{"formula": "Au3MgSc2", "sg": "No. 123", "xc": "r²SCAN", "interband ε2 (3 eV)": 7.3, "interband ε2 (5 eV)": 5.8}
{"formula": "Li3Mn2PaSe6", "sg": "No. 12", "xc": "HSE", "computed least direct gap [eV]": 2.25, "computed band gap with spin-orbit coupling [eV]": 2.03}
{"formula": "Br4InSc", "sg": "No. 12", "xc": "r2SCAN+rVV10", "energy above hull [meV/atom]": 50, "cohesive energy [eV/atom]": 3.63, "density [g/cm³]": 4.21}
{"formula": "Ga5Ir3La2", "sg": "No. 72", "xc": "r²SCAN", "permittivity at 633 nm (ε1)": 3.6, "permittivity at 633 nm (ε2)": 16}
{"formula": "melt-quenched amorphous HfOxNy (O:N = 57:43)", "xc": "r2SCAN+rVV10", "remark": "a learned potential made the glass", "density [g/cm³]": 10.0}
{"formula": "Sr2OsO5(OH)", "sg": "P1", "xc": "r²SCAN", "mean electron mass [electron masses]": 3.20}
{"formula": "Cl5K2ORe", "sg": "No. 62", "xc": "r2SCAN+rVV10", "volume [Å³ per atom]": 23.8}
{"formula": "AgPmS3Sr", "sg": "No. 11", "xc": "r²SCAN", "electron density of states mass [m_e]": 0.67, "effective density of conduction states at 300 K [per cm³]": 1.4e+19, "distance to the next conduction band [eV]": 0.48, "hole mass [m_e]": 1.3, "hole density of states mass [m_e]": 3.5, "effective density of valence states at 300 K [per cm³]": 1.7e+20}
{"formula": "Hf2GaTe", "sg": "Cmcm", "xc": "r2SCAN+rVV10", "states at Fermi level with spin-orbit coupling [per eV per atom]": 0.31}
{"formula": "CdHgS8Sb4", "sg": "No. 12", "xc": "PBEsol+D3(BJ)", "remark": "doubtful: it includes the strain energy of another functional's geometry", "energy of mixing from HgSb2S4 and CdSb2S4 in the C2/m structure [meV/atom]": 7.627}
{"formula": "SmZrPt6", "sg": "Fm-3m", "case": "(110) surface", "xc": "r²SCAN", "work function [eV]": 4.18}
{"formula": "Se6TeTi3", "sg": "No. 164", "xc": "r²SCAN", "mean spins with what they induce (Te) [μB]": 0.32}